Calculated properties

Task: estimate the r2SCAN+rVV10 result for monoclinic cesium indium plutonium bromide (Cs3In2PuBr9) in C2/m.
Answer: energy above the convex hull 56 meV atom⁻¹, cohesive energy 3.25 eV per atom, total density of states (TDOS) at E_F 0.21 per eV per atom, bare Sommerfeld coefficient 7.3 mJ/(mol K²), calculated density 4.59 g/cm^3 and ΔE_f with SOC -1.598 eV per atom